Computed values

Ti$_{4}$C$_{3}$O (Cmmm) by r2SCAN meta-GGA => median phonon energy weighted by contribution to the resistivity at 77 K 27 meV
YSb$_{2}$ (C2/m) by r2SCAN+rVV10 => volume-normalised absorption cross-section of a small spherical particle in water over 400–700 nm 15 μm²/μm³, volume-normalised absorption cross-section of a small spherical particle in water over 700–1350 nm 5.8 μm²/μm³